Compound	Symmetry	Functional	Result
trigonal KRbSSe	P3m1	SOGGA11	unit cell volume 178.8 Å³; number of formula units Z 1
Ca3Zn6Ge5	Pmmn	DFT (r2SCAN)	unit-cell volume 539.8 Å³; number of formula units Z 2; volume per atom 19.28 Å³